B2 MgAu (Pm-3m) was studied in r2SCAN, where its unit cell volume (Z = 1) equals 35.00 Å³.
Within PBEsol, B2 BeTi is found to have a unit cell volume (2 atoms) of 24.51 Å³ and a volume per atom of 12.25 Å³.
Within PET-MAD-S 1.6+D3(BJ) (machine-learned potential), SnGeSi8C10 (#6) is found to have a unit cell volume of 219.3 Å³, a number of formula units Z of 1 and a volume per atom of 10.96 Å³.
Within r2SCAN, Li2TaO3 (C2) is found to have a unit cell volume (Z = 24) of 1325 Å³.
Within rev-vdW-DF2, PbHgSe2 (#38) is found to have a unit cell volume of 211.5 Å³, a number of formula units Z of 2 and a volume per atom of 26.43 Å³.
Within r2SCAN, Ca2AlGaSn2H2 (#156) is found to have a unit cell volume of 327.7 Å³ and a number of atoms in the cell of 16.
NbPt6Ga (P4/mmm) was studied in r2SCAN, where its unit cell volume equals 122.7 Å³ and its number of atoms in the cell equals 8.
Within PBEsol, SnGeAs2 (I-42d) is found to have a unit cell volume of 382.7 Å³, a number of atoms in the cell of 16 and a volume per atom of 23.92 Å³.
CuNpO4 (#14) was studied in r2SCAN+U, where its unit cell volume equals 154.7 Å³ and its number of atoms in the cell equals 12.
Ca4La2AlInO2 (I4/mmm) was studied in LDA, where its unit cell volume equals 453.0 Å³, its number of atoms in the cell equals 20 and its volume per atom equals 22.65 Å³.
Pb2HfTiO6 (Fm-3m) was studied in PBEsol, where its unit cell volume equals 518.0 Å³ and its number of atoms in the cell equals 40.
Within PET-OMat-S (machine-learned potential), indium (In) (#139) is found to have a unit cell volume (2 atoms) of 55.02 Å³.